Computed values

[r2SCAN meta-GGA] orthorhombic Nb-Ni-Ru compound Nb2Ni3Ru3 (Pmmm), ruthenium-99 Mössbauer spectra: average isomer shift relative to Ru metal = 0.03 mm/s
[r2SCAN meta-GGA] LaRu2P (Cmcm), 99Ru Mössbauer spectrum: average isomer shift relative to Ru metal = -0.12 mm/s